First-principles data

Calculations on the 119Sn Mössbauer spectrum of MgSn(SO4)3 [R3c] with DFT-r2SCAN yield an isomer shift against CaSnO3 or SnO2 (Sn) of -0.32 mm/s, a quadrupole splitting (Sn) of -0.08 mm/s, a field gradient Vzz (Sn) of 0.93 ×10²¹ V/m² and a field gradient's asymmetry (Sn) of 0.00.

With DFT-r2SCAN, we obtain for the Mössbauer hyperfine parameters of 119Sn in Rh6SnSb [Fm-3m, no. 225] an isomer shift against CaSnO3 or SnO2 (Sn) of 1.31 mm/s and a quadrupole splitting (Sn) of 0.00 mm/s.

With DFT-r2SCAN, we obtain for the Mössbauer hyperfine parameters of 119Sn in RhPdAuSn [Pmmm, no. 47] an isomer shift against CaSnO3 or SnO2 (Sn) of 1.65 mm/s, a quadrupole splitting (Sn) of -0.68 mm/s, a field gradient Vzz (Sn) of 8.06 ×10²¹ V/m² and a field gradient's asymmetry (Sn) of 0.36.

With DFT-r2SCAN, we obtain for the Mössbauer hyperfine parameters of 119Sn in PdPt14Sn [Amm2, no. 38] an isomer shift against CaSnO3 or SnO2 (Sn) of 1.24 mm/s, a quadrupole splitting (Sn) of -0.03 mm/s, a field gradient Vzz (Sn) of 0.33 ×10²¹ V/m² and a field gradient's asymmetry (Sn) of 0.12.

With DFT-r2SCAN, we obtain for the Mössbauer hyperfine parameters of 119Sn in YInSn2 [P4/mmm, no. 123] an isomer shift against CaSnO3 or SnO2 (Sn) of 2.42 mm/s, a quadrupole splitting (Sn) of -1.47 mm/s, a field gradient Vzz (Sn) of 17.5 ×10²¹ V/m² and a field gradient's asymmetry (Sn) of 0.32.

Calculations on the Mössbauer hyperfine parameters of 119Sn in YPt4Sn12 [Im-3, no. 204] with DFT-r2SCAN yield an isomer shift against CaSnO3 or SnO2 (Sn) of 2.13 mm/s, a quadrupole splitting (Sn) of 0.85 mm/s, a field gradient Vzz (Sn) of -9.62 ×10²¹ V/m² and a field gradient's asymmetry (Sn) of 0.62.

Calculations on the Mössbauer hyperfine parameters of 119Sn in CsSnICl2 [P2_1/m, no. 11] with r²SCAN+rVV10 yield an isomer shift against CaSnO3 or SnO2 (Sn) of 3.34 mm/s, a quadrupole splitting (Sn) of 1.23 mm/s, a field gradient Vzz (Sn) of -14.8 ×10²¹ V/m² and a field gradient's asymmetry (Sn) of 0.10.

Calculations on the 119Sn Mössbauer spectrum of Y4SnCBi [Cmcm] with DFT-r2SCAN yield an isomer shift against CaSnO3 or SnO2 (Sn) of 1.73 mm/s, a quadrupole splitting (Sn) of 0.55 mm/s, a field gradient Vzz (Sn) of -6.64 ×10²¹ V/m² and a field gradient's asymmetry (Sn) of 0.04.